Computed values

* triclinic CuAuZn₆ (#2): DFT-r2SCAN product of resistivity and electron mean free path along the least favourable axis 11.8 ×10⁻¹⁶ Ω m²
* monoclinic Sr₄InGe (#15): DFT-r2SCAN product of resistivity and electron mean free path along the least favourable axis 149 ×10⁻¹⁶ Ω m², degree of transport spin polarisation -7 %
* tetragonal Ca₂Pd₄CuSb₃ (#115): DFT-r2SCAN product of resistivity and electron mean free path along the least favourable axis 27.1 ×10⁻¹⁶ Ω m²
* Bi5In2O12 (C2/m): DFT-r2SCAN product of resistivity and electron mean free path along the least favourable axis 596 ×10⁻¹⁶ Ω m², degree of transport spin polarisation -91 %
* Sc8Ni2In (C2/m): DFT-r2SCAN product of resistivity and electron mean free path along the least favourable axis 105 ×10⁻¹⁶ Ω m²
* monoclinic Na₂CrV₂Se₆ (#12): DFT-r2SCAN product of resistivity and electron mean free path along the least favourable axis 436 ×10⁻¹⁶ Ω m², degree of transport spin polarisation 88 %
* orthorhombic Ti₆PdC₄ (#63): DFT-r2SCAN product of resistivity and electron mean free path along the least favourable axis 49.7 ×10⁻¹⁶ Ω m²
* hexagonal Nb₃Sb₂S₆ (#193): DFT-r2SCAN product of resistivity and electron mean free path along the least favourable axis 58.8 ×10⁻¹⁶ Ω m²
* rhombohedral Cs₂Cu₂IrO₆ (#166): r²SCAN+U product of resistivity and electron mean free path along the least favourable axis 358 ×10⁻¹⁶ Ω m²
* orthorhombic Ru₂ZnP (#63): DFT-r2SCAN product of resistivity and electron mean free path along the least favourable axis 20.7 ×10⁻¹⁶ Ω m²
* Sc2Zr4Ge3C3 (C2/c): DFT-r2SCAN product of resistivity and electron mean free path along the least favourable axis 72.2 ×10⁻¹⁶ Ω m²
* CaAu3Sb (P21/c): DFT-r2SCAN product of resistivity and electron mean free path along the least favourable axis 34.6 ×10⁻¹⁶ Ω m²
* tetragonal Y₂MnPt₃Ga₄ (#115): DFT-r2SCAN product of resistivity and electron mean free path along the least favourable axis 44.4 ×10⁻¹⁶ Ω m²
* monoclinic W₃Mo (#8): DFT-r2SCAN product of resistivity and electron mean free path along the least favourable axis 10.1 ×10⁻¹⁶ Ω m²
* hexagonal ZrNbRh₆ (#194): DFT-r2SCAN product of resistivity and electron mean free path along the least favourable axis 10.5 ×10⁻¹⁶ Ω m²
* trigonal ThMgPd₂Ge₂ (#164): DFT-r2SCAN product of resistivity and electron mean free path along the least favourable axis 13.3 ×10⁻¹⁶ Ω m²